First-principles data

Compound & Symmetry & System & Theory & Remark & Substitution energy [eV] \\
\hline
CdAlSbSe & R3m & Sn substituting for Sb, 1 in 16 & HSE06 & - & 1.74 \\
BaN3Cl & No. 11 & C replacing N (C(N)) (3-fold site), 1 out of 18 & PBEsol & doubtful: it relaxed to a cell whose proportions differ from the given one's by over 8% & 3.04 \\
Zr2TiSi2 & P4/mbm & Sc substituting for Ti, 1 in 6 & PET-OMAD-S (machine-learned potential) & - & 0.12 \\
Y8Ge3TeSe4 & No. 166 & S replacing Se (S(Se)) (site 1 of 2), 1 out of 8 & r²SCAN & - & -0.50 \\